{"compound": "AgBi5Te2", "space_group": "P-3m1, No. 164", "method": "r2SCAN+rVV10", "shear modulus [GPa]": 17, "Young's modulus [GPa]": 45}
{"compound": "Au3Ag2", "space_group": "Immm", "method": "PBEsol", "lowest optical phonon at the zone centre (negative if imaginary) [cm⁻¹]": 49.52}